Calculated properties

HfZrMnRu (No. 99)
functional: r²SCAN
average volume per atom: 17 Å^3/atom

SrYAgSe2S (No. 63)
functional: r2SCAN shifted to the HSE06 gap
a-axis refractive index at 589 nm: 2.74
refractive index n along [010] at λ = 589 nm: 2.70
c-axis refractive index at 589 nm: 2.68